First-principles data

- HgRh<sub>2</sub>Th<sub>2</sub> [P4/mbm]: r²SCAN formation energy per atom -0.85 eV per atom
- Ce<sub>2</sub>InPt<sub>2</sub> [P4/mbm]: r²SCAN formation energy per atom -1.12 eV per atom
- ScZr2Pd3 [P4/mmm]: r²SCAN formation energy per atom -0.69 eV per atom
- B<sub>3</sub>N<sub>2</sub>Ti<sub>5</sub>Zn [Cmcm]: PBEsol formation energy per atom -1.21 eV per atom
- RhIn3 [Pnma]: PBEsol formation energy per atom -0.31 eV per atom
- FeNb<sub>3</sub>Ru<sub>2</sub> [Cmmm]: r²SCAN formation energy per atom -0.19 eV per atom
- GePbZr<sub>4</sub> [Imma]: PET-OMat-S (machine-learned potential) formation energy per atom -0.39 eV per atom
- Ag<sub>2</sub>Mo<sub>3</sub>O<sub>16</sub>Te<sub>3</sub> [C2]: r²SCAN formation energy per atom -1.47 eV per atom